Simulation summary

Y₅Ni₂Bi [I4/mcm, No. 140] | r2SCAN | u_rms,∥c(Y, 298 K) 0.109 Å | u_rms,⊥c(Y, 298 K) 0.130 Å | u_rms,∥c(Ni, 298 K) 0.109 Å | u_rms,⊥c(Ni, 298 K) 0.124 Å | u_rms,∥c(Bi, 298 K) 0.092 Å | u_rms,⊥c(Bi, 298 K) 0.108 Å
K₆CoS₄ [P6₃mc, No. 186] | r2SCAN+rVV10 | u_rms,∥c(K, 298 K) 0.153 Å | u_rms,⊥c(K, 298 K) 0.143 Å | u_rms,∥c(Co, 298 K) 0.118 Å | u_rms,⊥c(Co, 298 K) 0.108 Å | u_rms,∥c(S, 298 K) 0.128 Å | u_rms,⊥c(S, 298 K) 0.122 Å